DFT (r2SCAN) run on MgSn2Se3 (magnesium tin selenide) in P-3m1 finished: unit cell volume = 151.5 Å³, number of formula units Z = 1, volume per atom = 25.25 Å³
r2SCAN+D3(BJ) run on C12H12Br2Cl2AuN2 in P-1 finished: unit cell volume = 380.7 Å³, number of atoms in the cell = 31
PBE+D3(BJ) run on AlB5N6 in P3m1 finished: unit cell volume = 124.6 Å³, number of formula units Z = 1
DFT (r2SCAN) run on intermetallic RhPt5 in P2/m finished: unit cell volume = 90.19 Å³, number of atoms in the cell = 6
DFT (PBEsol) run on NbTe4 (niobium telluride) in P4/mcc finished: unit cell volume = 283.3 Å³, number of formula units Z = 2
r2SCAN+D4 run on AsTeCl in Amm2 finished: unit cell volume (Z = 2) = 197.5 Å³
TPSS run on HfAuCu in P4/nmm finished: unit cell volume (Z = 2) = 99.94 Å³
PBE+D3(BJ) run on NbMo3S6Se2 in Pm finished: unit cell volume = 217.8 Å³, number of formula units Z = 1
DFT (PBE) run on MnB2ZrO6 in R-3 finished: unit cell volume (hexagonal axes) = 318.5 Å³, number of atoms in the cell = 30
DFT (PBEsol) run on Si2GeSn in P3m1 finished: unit cell volume (4 atoms) = 96.02 Å³
DFT (r2SCAN) run on LaPt2ZnSi2 (lanthanum platinum zinc silicide) in P-3m1 finished: unit cell volume (Z = 1) = 108.9 Å³
DFT (PBEsol) run on chalcopyrite ZnGeAs2 in I-42d finished: unit cell volume = 357.8 Å³, number of formula units Z = 4
DFT (LDA) run on Sr2Zn3Al in Cm finished: unit cell volume (12 atoms) = 265.8 Å³
revTPSS run on Zn2SnSe2S2 in P2 finished: unit cell volume (Z = 1) = 163.5 Å³
rev-vdW-DF2 run on LiHF in C2/m finished: unit cell volume (Z = 4) = 109.5 Å³, volume per atom = 9.126 Å³
PET-OMat-S+D3(BJ) (machine-learned potential) run on Sc3InAlN5 (scandium indium aluminum nitride) in R3m finished: unit cell volume (hexagonal axes, 30 atoms) = 327.7 Å³
RPBE run on D022 TiAl3 in I4/mmm finished: unit cell volume (Z = 2) = 130.2 Å³
DFT (r2SCAN) run on Co2Pt2Cu3 in C2/m finished: unit cell volume (14 atoms) = 178.6 Å³
r2SCAN+rVV10+SOC run on PbCaF4 (lead calcium fluoride) in I41/amd finished: unit cell volume (Z = 4) = 362.4 Å³
DFT (PBEsol) run on intermetallic VNiGa in I4mm finished: unit cell volume = 73.53 Å³, number of atoms in the cell = 6
MS2 run on corundum-type Ti2O3 in R-3c finished: unit cell volume (hexagonal axes, Z = 6) = 309.3 Å³, volume per atom = 10.31 Å³
DFT (r2SCAN) run on Ca2Mn2O5 in Pbam (remark: not the ground state) finished: unit cell volume = 207.6 Å³, number of atoms in the cell = 18
vdW-DF3-opt1 run on AlB2 (aluminum boride) in P6/mmm finished: unit cell volume (3 atoms) = 25.49 Å³, volume per atom = 8.497 Å³
DFT (PBEsol) run on CdInGaGeN4 in I-4 finished: unit cell volume (Z = 2) = 210.3 Å³
r2SCAN+rVV10 run on InGa3Sb4 (indium gallium antimonide) in P-43m finished: unit cell volume = 239.6 Å³, number of formula units Z = 1
r2SCAN+rVV10 run on FeGa2S4 (iron gallium sulfide) in C2/m finished: unit cell volume = 260.9 Å³, number of atoms in the cell = 14
r2SCAN+rVV10 run on La6SiBi2Te3 in C2/m finished: unit cell volume (24 atoms) = 821.0 Å³, volume per atom = 34.21 Å³
DFT (r2SCAN) run on CsTi2Ir8Sb2 (cesium titanium iridium antimonide) in P4/mmm finished: unit cell volume = 252.1 Å³, number of atoms in the cell = 13, volume per atom = 19.39 Å³
hybrid DFT (HSE06) run on BaLa2O3 (barium lanthanum oxide) in P-3m1 finished: unit cell volume (6 atoms) = 108.1 Å³
r2SCAN+SOC run on intermetallic MgYZn2Al in I-4m2 finished: unit cell volume (Z = 2) = 194.5 Å³
DFT (PBEsol) run on cubic GaSb finished: unit cell volume = 227.9 Å³, number of atoms in the cell = 8
DFT (r2SCAN) run on intermetallic LaNi3Rh2 in Cmmm finished: unit cell volume (12 atoms) = 183.0 Å³, volume per atom = 15.25 Å³